Simulation summary

Cd2MgSeTe2 (Cm, #8) / r²SCAN+D4 / unit cell volume 384.4 Å³ / number of atoms in the cell 12
GaIn2MnTi4 (Pmmm, #47) / r2SCAN / unit-cell volume (Z = 1) 140.2 Å³
Cr5NbPdRu (Pmm2, #25) / PBEsol / conventional cell volume (8 atoms) 103.2 Å³
Fe4Pd4Ni5 (I4/m) / PET-OMat-S (machine-learned potential) / unit cell volume 329.5 Å³ / number of formula units Z 2